When Mn3(AsO4)2 in P21/c, #14 is calculated with r²SCAN+U, the volume of the conventional unit cell is 343.5 Å³ and the number of formula units Z is 2. When BaSrZnGe in R3m, #160 is calculated with DFT-PBEsol, the unit cell volume (hexagonal axes) is 409.3 Å³, the number of atoms in the cell is 12 and the volume per atom is 34.11 Å³. We ran r²SCANh on LiZn5V5O17(SO4) in P1, #1 and found that its volume of the unit cell (Z = 1) is 390.7 Å³ and its volume per atom is 11.84 Å³. We ran DFT-r2SCAN on La3Cu2 in I4/mmm, #139 and found that its unit-cell volume is 269.7 Å³, its number of atoms in the cell is 10 and its volume per atom is 26.97 Å³. We ran DFT-PBEsol on LaCdInGaAl4 in P4mm, #99 and found that its volume of the unit cell (Z = 1) is 171.6 Å³. We ran rVV10 on C6H14Cl4CoAs2 in P21/c, #14 and found that its cell volume V is 1270 Å³ and its number of formula units Z is 4. We ran r²SCAN+rVV10 on FeCoPt2 in P4/mmm, #123 and found that its unit cell volume (4 atoms) is 54.00 Å³. We ran DFT-r2SCAN on TiPd4Au2 in C2/m, #12 and found that its unit cell volume (Z = 2) is 218.7 Å³ and its volume per atom is 15.62 Å³.